Simulation summary

rhombohedral GeI$_{2}$La$_{2}$ in R$\bar{3}$m, #166, at 300 kelvin / r2SCAN+rVV10 / median v$_{g}$ (heat carriers, highest-κ direction): 1.3 km s⁻¹ / median lifetime of the phonons responsible for heat conduction along the easiest heat-flow direction: 18 ps
trigonal As$_{2}$O$_{6}$Pb in P$\bar{3}$1m, #162, at 600 kelvin / r²SCAN / median v$_{g}$ (heat carriers, highest-κ direction): 2.5 km s⁻¹ / median lifetime of the phonons responsible for heat conduction along the easiest heat-flow direction: 1.3 ps
monoclinic BMnO$_{3}$ in C2/c, #15, at 300 kelvin / r2SCAN+U / median v$_{g}$ (heat carriers, highest-κ direction): 3.2 km s⁻¹ / median lifetime of the phonons responsible for heat conduction along the easiest heat-flow direction: 5.4 ps
orthorhombic CsHoTe$_{3}$Zn in Cmcm, #63, at 300 kelvin / r2SCAN+rVV10 / median group velocity v$_{g}$ of the heat carriers in the most thermally resistive direction: 0.71 km s⁻¹ / median relaxation time of heat-carrying phonons along the lowest-κ direction: 15 ps
orthorhombic BiClO$_{2}$Sr in Cmcm, #63, at 600 kelvin / r²SCAN / median v$_{g}$ (heat carriers, highest-κ direction): 2.1 km s⁻¹ / median lifetime of the phonons responsible for heat conduction along the easiest heat-flow direction: 2.2 ps
orthorhombic boron thiophosphate in I222, #23, at 300 kelvin / r2SCAN+rVV10 / median group velocity v$_{g}$ of the heat carriers in the most thermally resistive direction: 1.4 km s⁻¹ / median relaxation time of heat-carrying phonons along the lowest-κ direction: 6.0 ps
monoclinic Nb$_{2}$Se in C2/m, #12, at 600 kelvin / r²SCAN / median v$_{g}$ (heat carriers, highest-κ direction): 1.9 km s⁻¹ / median lifetime of the phonons responsible for heat conduction along the easiest heat-flow direction: 4.7 ps
orthorhombic Na$_{2}$PdSe$_{2}$ in Cmc2$_{1}$, #36, at 300 kelvin / r²SCAN / median v$_{g}$ (heat carriers, highest-κ direction): 2.0 km s⁻¹ / median lifetime of the phonons responsible for heat conduction along the easiest heat-flow direction: 3.6 ps